DFT results

With r²SCAN, we obtain for CaZnSiO4·H2O (space group Cc) (remark: signs depend on the cell's orientation) an electronic term of the EO tensor element r23 of 0.38 pm/V, an electronic term of the EO tensor element r51 of -0.25 pm/V, an electronic term of the EO tensor element r11 of -0.03 pm/V, an electronic term of the EO tensor element r13 of -0.25 pm/V, an electronic term of the EO tensor element r42 of 0.38 pm/V and an electronic term of the EO tensor element r62 of -0.08 pm/V.
Calculations on NdP₃O₉·3H₂O (space group P6̄) with r²SCAN (remark: signs depend on the cell's orientation) yield an electronic term of the EO tensor element r22 of 0.15 pm/V and an electronic term of the EO tensor element r11 of 0.05 pm/V.
With r²SCAN, we obtain for RbPbIO6 (space group P6322) (remark: signs depend on the cell's orientation) an electronic term of the EO tensor element r41 of 0.00 pm/V.
With r²SCAN, we obtain for β-SnF2 (space group P212121) (remark: signs depend on the cell's orientation) an electronic term of the EO tensor element r41 of -0.08 pm/V, an electronic term of the EO tensor element r63 of -0.08 pm/V and an electronic term of the EO tensor element r52 of -0.08 pm/V.
Calculations on Be2 P4 Si1 Sn1 (space group I4̄) with r²SCAN (remark: signs depend on the cell's orientation) yield an electronic term of the EO tensor element r63 of -1.23 pm/V, an electronic term of the EO tensor element r41 of -1.27 pm/V, an electronic term of the EO tensor element r51 of 0.27 pm/V and an electronic term of the EO tensor element r13 of 0.26 pm/V.
With r²SCAN, we obtain for Al2 Ga1 P3 (space group Cc) (remark: signs depend on the cell's orientation) an electronic term of the EO tensor element r33 of 1.76 pm/V, an electronic term of the EO tensor element r62 of 1.21 pm/V, an electronic term of the EO tensor element r21 of 1.21 pm/V, an electronic term of the EO tensor element r11 of -1.20 pm/V, an electronic term of the EO tensor element r42 of -0.85 pm/V and an electronic term of the EO tensor element r51 of -0.85 pm/V.
Calculations on Ba2Si5N8 (space group Pmn21) with r²SCAN (remark: signs depend on the cell's orientation) yield an electronic term of the EO tensor element r23 of 0.26 pm/V, an electronic term of the EO tensor element r13 of 0.45 pm/V, an electronic term of the EO tensor element r33 of 0.05 pm/V, an electronic term of the EO tensor element r42 of 0.27 pm/V and an electronic term of the EO tensor element r51 of 0.46 pm/V.
With r2SCAN and r2SCAN+rVV10, we obtain for Be1 Cd4 Te5 (space group I4̄) (remark: signs depend on the cell's orientation) an electronic term of the EO tensor element r41 of -2.85 pm/V, an electronic term of the EO tensor element r63 of -2.88 pm/V, an electronic term of the EO tensor element r13 of -2.27 pm/V and an electronic term of the EO tensor element r51 of -2.24 pm/V.